DFT results

MACE-MPA-0 (machine-learned potential) gives tetragonal Zr4CoCu in I422 a cell volume (Z = 2) of 225.9 Å³. SG4 gives orthorhombic TaVB4 in Pmma a unit-cell volume (12 atoms) of 101.2 Å³ and a volume per atom of 8.430 Å³. DFT (r2SCAN) gives rhombohedral lithium azide in R-3m a conventional cell volume (hexagonal axes, 12 atoms) of 131.2 Å³. TPSS predicts that Hf2TaGe2 in P4/mbm has a unit cell volume of 178.2 Å³ and a number of formula units Z of 2. DFT (r2SCAN) gives trigonal Ba3ScFe2O9 in P-3m1 a volume of the conventional unit cell (Z = 1) of 190.5 Å³. SevenNet-0+D3(BJ) (machine-learned potential) gives monoclinic K2ScSbTeS3 in Pm a cell volume V of 209.2 Å³ and a number of atoms in the cell of 8. r2SCAN+rVV10 gives triclinic C22H8F8 in P-1 a unit cell volume of 386.1 Å³ and a number of formula units Z of 1. rVV10 gives rhombohedral MgSiTe3 in R3m a unit-cell volume (hexagonal axes, 15 atoms) of 426.7 Å³. DFT-PBEsol gives monoclinic Ca2LaBiO6 in C2/m a volume of the unit cell of 300.5 Å³, a number of formula units Z of 2 and a volume per atom of 15.03 Å³. DFT-PBEsol gives orthorhombic Au2GaAl2 in Cmc21 a unit-cell volume (20 atoms) of 347.8 Å³ and a volume per atom of 17.39 Å³. r2SCAN+rVV10 gives HgAl2Te4 in I-4 a volume of the unit cell (Z = 2) of 449.8 Å³ and a volume per atom of 32.13 Å³. MACE-MPA-0 (machine-learned potential) predicts that tetragonal FeCoNi2 in P4/mmm has a cell volume of 44.86 Å³ and a number of formula units Z of 1. r2SCAN+rVV10 predicts that triclinic C18H38FeN14Ni in P-1 has a unit cell volume of 588.2 Å³ and a number of formula units Z of 1. DFT (r2SCAN) predicts that trigonal Sc15MoC8 in P3m1 has a unit cell volume (24 atoms) of 419.8 Å³ and a volume per atom of 17.49 Å³. DFT (r2SCAN) predicts that monoclinic Ca10VO4(PO4)5F2 in Pm has a unit cell volume of 530.0 Å³, a number of formula units Z of 1 and a volume per atom of 12.62 Å³. DFT-PBE gives cubic Si4Ge3C in P-43m a cell volume of 147.6 Å³ and a number of formula units Z of 1.